Computed values

Within r²SCAN, Na2UO4 (space group Cmmm) is found to have a B0 of 44 GPa.

LuOsH5 (space group Cmcm) was studied in r²SCAN, where its ΔEf equals -0.45 eV per atom.